compound	symmetry	theory	interband ε2 (3 eV)	interband ε2 (5 eV)
Sc4Zr5	I4/mmm	DFT (r2SCAN)	13	6.0